DFT results

r2SCAN meta-GGA run on Y5MgRu4 [P4/mmm] finished: conventional cell volume = 213.6 Å³, number of atoms in the cell = 10
r2SCAN meta-GGA run on TaV7 [I4/mmm] finished: volume of the unit cell (Z = 2) = 222.4 Å³, volume per atom = 13.90 Å³